DFT results

When Tl₅ICl₈ (I-4) is calculated with r2SCAN+rVV10, the field gradient Vzz (I) is -177 ×10²¹ V/m², the field gradient's asymmetry (I) is 0.00, the quadrupole coupling size (I) is 2937 MHz and the highest NQR line (I) is 881 MHz. When Mg₆Sn₃Bi (Cmc2₁) is calculated with r²SCAN, the field gradient Vzz (Bi) is -33.9 ×10²¹ V/m², the field gradient's asymmetry (Bi) is 0.07, the quadrupole coupling size (Bi) is 346 MHz and the highest NQR line (Bi) is 57.7 MHz.